DFT (r2SCAN) gives scheelite-type lead molybdenum oxide (temperature: 300) a lattice thermal conductivity in its best direction at 300 K by the Boltzmann equation in r2SCAN of 1.35 W/(m K), a mean lattice thermal conductivity with one isotope of each element at 300 K by the Boltzmann equation in r2SCAN of 1.31 W/(m K), a share of the heat-carrying phonons' scattering that is by four-phonon collisions at 300 K by the Boltzmann equation in r2SCAN of 15.4 %, a free path beyond which half of the heat is carried at 300 K by the Boltzmann equation in r2SCAN of 3.5 nm, a lattice thermal conductivity along a at 300 K by the Boltzmann equation in r2SCAN of 1.35 W/(m K) and a lattice thermal conductivity along b at 300 K by the Boltzmann equation in r2SCAN of 1.35 W/(m K). Measurements on it find a thermal conductivity of 1.5 W/(m K) (scheelite, single crystal, 298 K).
r²SCAN+rVV10 predicts that ordered CdSe$_{0.75}$S$_{0.25}$ (space group No. 121) (temperature: 300) has a lattice thermal conductivity in its best direction at 300 K by the Boltzmann equation in r2SCAN of 5.69 W/(m K), a mean lattice thermal conductivity with one isotope of each element at 300 K by the Boltzmann equation in r2SCAN of 5.76 W/(m K), a share of the heat-carrying phonons' scattering that is by four-phonon collisions at 300 K by the Boltzmann equation in r2SCAN of 41.4 %, a free path beyond which half of the heat is carried at 300 K by the Boltzmann equation in r2SCAN of 165.3 nm, a lattice thermal conductivity along a at 300 K by the Boltzmann equation in r2SCAN of 5.69 W/(m K) and a lattice thermal conductivity along b at 300 K by the Boltzmann equation in r2SCAN of 5.69 W/(m K).
r²SCAN+rVV10 gives Mg2Cd3Se5 (space group Cmc21) (temperature: 300) a lattice thermal conductivity in its best direction at 300 K by the Boltzmann equation in r2SCAN of 4.19 W/(m K), a mean lattice thermal conductivity with one isotope of each element at 300 K by the Boltzmann equation in r2SCAN of 3.60 W/(m K), a share of the heat-carrying phonons' scattering that is by four-phonon collisions at 300 K by the Boltzmann equation in r2SCAN of 18.4 %, a free path beyond which half of the heat is carried at 300 K by the Boltzmann equation in r2SCAN of 78.6 nm, a lattice thermal conductivity along a at 300 K by the Boltzmann equation in r2SCAN of 4.19 W/(m K) and a lattice thermal conductivity along b at 300 K by the Boltzmann equation in r2SCAN of 2.73 W/(m K).
DFT (r2SCAN) predicts that kyanite-type Al2GeO5 (space group P-1) (temperature: 300) has a lattice thermal conductivity in its best direction at 300 K by the Boltzmann equation in r2SCAN of 24.21 W/(m K), a mean lattice thermal conductivity with one isotope of each element at 300 K by the Boltzmann equation in r2SCAN of 21.87 W/(m K), a share of the heat-carrying phonons' scattering that is by four-phonon collisions at 300 K by the Boltzmann equation in r2SCAN of 1.7 %, a free path beyond which half of the heat is carried at 300 K by the Boltzmann equation in r2SCAN of 124.4 nm, a lattice thermal conductivity along a at 300 K by the Boltzmann equation in r2SCAN of 19.34 W/(m K) and a lattice thermal conductivity along b at 300 K by the Boltzmann equation in r2SCAN of 22.56 W/(m K).